We ran r²SCAN+rVV10 on a film of GaP(100) (F-43m) on AlInAs<sub>2</sub>(001) (P-4m2) [zincblende (100)] and found that its shortest distance across is 2.36 Å.

We ran r²SCAN+rVV10 on a film of CaAg(010) (Cmcm) on LaPt<sub>2</sub>(111) (Fd-3m) and found that its shortest distance across is 2.65 Å and its contact potential is -1.23 eV.

When a film of LaGa<sub>2</sub>(0001) (P6/mmm) on CaP(10-10) (P-62m) is calculated with r²SCAN+rVV10, the shortest distance across is 2.44 Å and the interface dipole is 1.56 eV.

When a film of SiO<sub>2</sub>(01-11) (P3<sub>2</sub>21) on AlInAs<sub>2</sub>(100) (P-4m2) [zincblende (110)] is calculated with r²SCAN+rVV10, the shortest distance across is 1.72 Å.

When a film of TaP(001) (I4<sub>1</sub>md) on AuSn(10-11) (P6<sub>3</sub>/mmc) is calculated with r²SCAN+rVV10, the shortest distance across is 2.80 Å.

When Im-3m W(110) on I4mm Pb2ZrTiO6(110) [perovskite (100)] is calculated with r²SCAN+rVV10, the shortest distance across is 2.00 Å and the interface dipole is 1.64 eV.

We ran r²SCAN+rVV10 on Pm-3m YB6(111) on Pnma SrZnO2(001) and found that its shortest distance across is 1.53 Å and its interface dipole is 1.38 eV.

When a film of Au(100) (Fm-3m) on BiOI(001) (P4/nmm) is calculated with r²SCAN+rVV10, the shortest distance across is 3.06 Å and the interface dipole is 0.619 eV.